Simulation summary

* Rb4B9S9 (P-1, no. 2): r2SCAN meta-GGA VB1–VB2 splitting 0.00 eV